## Ga$_4$BAs$_5$ in I-4, #82
vdW-DF3-opt1 results
conventional cell volume: 408.7 Å³
number of formula units Z: 2
volume per atom: 20.43 Å³

## Ca$_4$C in Pm-3m, #221
r²SCAN results
cell volume V: 149.3 Å³
number of atoms in the cell: 5

## B2 AlPt
HSE03 results
unit cell volume: 28.85 Å³
number of atoms in the cell: 2

## double perovskite ReBa$_2$LiO$_6$
GGA-PBEsol results
conventional cell volume: 522.7 Å³
number of formula units Z: 4

## AlInLa$_2$ in Fm-3m, #225
LDA results
unit cell volume: 444.3 Å³
number of atoms in the cell: 16

## NbTa$_2$C$_3$ in P-3m1, #164
GGA-PBEsol results
unit cell volume (Z = 1): 65.88 Å³

## KCeSiS4 in P21
r2SCAN+rVV10 results
unit cell volume: 352.5 Å³
number of formula units Z: 2
volume per atom: 25.18 Å³

## Ge$_3$S$_2$Se in P-3m1, #164
optB88-vdW results
unit-cell volume: 127.9 Å³
number of atoms in the cell: 6

## Cu$_3$BaO$_4$ in Pm-3n, #223
SevenNet-l3i5 (machine-learned potential) results
unit cell volume (Z = 2): 203.4 Å³
volume per atom: 12.71 Å³

## AgBa$_2$NaBr$_6$ in R3, #146
PET-OMat-S (machine-learned potential) results
volume of the unit cell (hexagonal axes, 30 atoms): 1096 Å³

## CuTiZr in Cmmm, #65
optB88-vdW results
conventional cell volume: 207.3 Å³
number of formula units Z: 4

## Cu$_2$BaAs$_2$ in I4/mmm, #139
r²SCAN results
conventional cell volume: 208.1 Å³
number of atoms in the cell: 10
volume per atom: 20.81 Å³

## Ti$_2$ScKO$_6$ in Pmm2, #25
MACE-MPA-0 (machine-learned potential) results
conventional cell volume: 130.4 Å³
number of atoms in the cell: 10
volume per atom: 13.04 Å³

## Ga5AlN6 in P31m
LDA results
cell volume (12 atoms): 132.5 Å³
volume per atom: 11.04 Å³

## NiY$_2$P in Amm2, #38
r²SCAN results
unit cell volume (8 atoms): 162.5 Å³

## SnIn$_2$Se$_5$ in P1, #1
HSE results
unit cell volume (8 atoms): 274.5 Å³

## rock-salt yttrium antimonide in Fm-3m, #225
GGA-PBE results
unit cell volume (8 atoms): 238.8 Å³

## Hf2SiO6 in C2/c
GGA-PBE results
unit cell volume: 433.8 Å³
number of atoms in the cell: 36

## Cs2MgBr4 in Pnma
r²SCAN results
conventional cell volume: 1126 Å³
number of atoms in the cell: 28

## rutile-type chromium dioxide
MS2 results
unit-cell volume: 56.46 Å³
number of atoms in the cell: 6

## Zr$_2$FeCuO$_6$ in R3, #146
MACE-MPA-0 (machine-learned potential) results
cell volume (hexagonal axes): 365.5 Å³
number of atoms in the cell: 30

## LaAgOS in P4/nmm
r2SCAN+rVV10 results
unit cell volume (8 atoms): 148.0 Å³

## SnSc$_2$O$_5$ in P-1, #2
r2SCAN+rVV10 results
unit cell volume: 370.2 Å³
number of atoms in the cell: 32
volume per atom: 11.57 Å³

## FeBaNa$_2$O$_5$ in P4/nmm, #129
r2SCAN+U results
cell volume (18 atoms): 241.4 Å³
volume per atom: 13.41 Å³

## Ni$_2$TaSi$_2$ in I4/mmm, #139
HISS results
unit cell volume (10 atoms): 124.2 Å³

## HfSr$_2$Se$_4$ in I4/mmm, #139
HSE results
unit cell volume: 410.2 Å³
number of atoms in the cell: 14

## Au$_2$CaSiGe in Fmm2, #42
GGA-PBEsol results
unit cell volume (Z = 4): 388.3 Å³

## B6MnY2 in Pbam
r²SCAN results
conventional cell volume (36 atoms): 378.0 Å³

## K2NaLiS2 in P-4m2
GGA-PBEsol results
cell volume V: 140.1 Å³
number of formula units Z: 1

## Na2Be5P4 in P-4m2
r²SCAN results
unit cell volume: 159.3 Å³
number of atoms in the cell: 11
volume per atom: 14.48 Å³

## In$_2$Mg$_2$Co in P4/mmm, #123
mBEEF results
conventional cell volume (5 atoms): 112.7 Å³

## (H$_3$O)Fe(H$_5$O$_2$)F$_5$·2H$_2$O in Pc, #7
r2SCAN+U+rVV10 results
volume of the conventional unit cell (46 atoms): 390.5 Å³